With r²SCAN, we obtain for Y2Ti2SiO9 (C2/m) a 4d-projected electron count per Y site in the occupied bands of 1.1, a centre of gravity of the occupied Y 4d states with respect to the top of the valence band of -2.45 eV, a 3d-projected electron count per Ti site in the occupied bands of 1.9, a centre of gravity of the occupied Ti 3d states with respect to the top of the valence band of -3.14 eV, a 3p-projected electron count per Si site in the occupied bands of 0.9 and a centre of gravity of the occupied Si 3p states with respect to the top of the valence band of -3.86 eV.

Calculations on IrSi3P3 (No. 4) with r²SCAN yield a 5d-projected electron count per Ir site in the occupied bands of 8.0, a centre of gravity of the occupied Ir 5d states with respect to the top of the valence band of -2.89 eV, a 3p-projected electron count per Si site in the occupied bands of 2.5, a 3p-projected electron count per P site in the occupied bands of 3.6 and a centre of gravity of the occupied P 3p states with respect to the top of the valence band of -3.77 eV.

With r2SCAN+U, we obtain for orthorhombic gallium iron oxide a 3d-projected electron count per Fe site in the occupied bands of 5.6, a centre of gravity of the occupied Fe 3d states with respect to the top of the valence band of -5.50 eV, a 4s-projected electron count per Ga site in the occupied bands of 0.5, a centre of gravity of the occupied Ga 4s states with respect to the top of the valence band of -6.15 eV, a 4p-projected electron count per Ga site in the occupied bands of 0.7 and a centre of gravity of the occupied Ga 4p states with respect to the top of the valence band of -4.09 eV.

With r2SCAN+rVV10, we obtain for KHgAsSe3 (No. 11) a 4p-projected electron count per As site in the occupied bands of 2.7, a 4p-projected electron count per Se site in the occupied bands of 4.7 and a centre of gravity of the occupied Se 4p states with respect to the top of the valence band of -2.11 eV.